Calculations on Cs3SbBr2F6 (space group C2/m, no. 12) with r2SCAN yield an average electron effective mass of 1.20 m0.